Formula & Space group & Case & Theory & Remark & Result \\
\hline
tetragonal Ba$_{2}$PdIn$_{7}$ & No. 115 & - & r2SCAN meta-GGA & - & formation energy -0.53 eV/atom \\
monoclinic CsRb$_{2}$PuI$_{8}$ & No. 10 & - & r²SCAN+rVV10 & - & magnetic moment 0.00 μB/atom \\
rhombohedral PtAg & No. 166 & (10-11) face, t$_{film}$ = 4.8 Å & r2SCAN meta-GGA & - & density of states within about 0.2 eV of the Fermi level 0.909 states/eV per atom \\
orthorhombic Pt$_{3}$Ge$_{2}$ (100) grown on hexagonal SrAgP (0001) & - & - & r²SCAN+rVV10 & - & shortest distance across 2.31 Å; interface dipole 0.47 eV \\
monoclinic Nb$_{2}$PdS$_{6}$ & No. 12 & - & r²SCAN+rVV10 & - & bulk modulus 46 GPa \\
monoclinic Cs$_{2}$HgSiTe$_{4}$ & No. 5 & - & HSE06 hybrid DFT & - & theoretical least direct gap 2.18 eV \\
orthorhombic BaZn$_{2}$O$_{3}$ & No. 71 & - & a search for surface states (r²SCAN) & may differ on a face or cut of like energy & theoretical semilocal surface band gap 2.02 eV \\
Rb2Se2 & P-62m & holes & HSE06 with spin–orbit coupling & - & Seebeck coefficient at 300 K (doping 1e+18 per cm³) 621 μV/K; Seebeck coefficient at 300 K (doping 1e+19 per cm³) 423 μV/K; Seebeck coefficient at 300 K (doping 1e+20 per cm³) 235 μV/K; Seebeck coefficient at 300 K (doping 1e+21 per cm³) 103 μV/K \\
triclinic C$_{8}$HCsN$_{4}$O$_{2}$ & No. 2 & - & r²SCAN and r²SCAN+rVV10 & - & static dielectric constant 4.8 \\
tetragonal RuPt$_{8}$ & No. 139 & - & r2SCAN meta-GGA & - & volume 15.3 Å³/atom \\
orthorhombic ScMg$_{2}$Pt$_{2}$ & No. 59 & - & r2SCAN meta-GGA & - & permittivity at 633 nm (ε1) -9.8; permittivity at 633 nm (ε2) 13 \\
orthorhombic AsPO$_{4}$ & No. 63 & - & HSE06 hybrid DFT & - & electron effective mass 1.30 m_e \\